First-principles data

At the r2SCAN level, tetragonal Sc2ZrPd in P4/mmm shows a logarithmic volume derivative of the magnetic moment of 4.07 and a bulk modulus of 83.4 GPa.